- MgCu₂Zn₁₀ in Fmmm: r2SCAN meta-GGA unscreened Drude plasma energy 6.54 eV, lowest unscreened intraband plasma energy over electric-field directions 5.77 eV, lowest bulk plasmon energy 12.12 eV, localized surface plasmon resonance quality factor −ε_1/ε_2 at 633 nm 0.99, solar absorptivity of the opaque material 20 %, T_lum (film thickness 10 nm) 15 %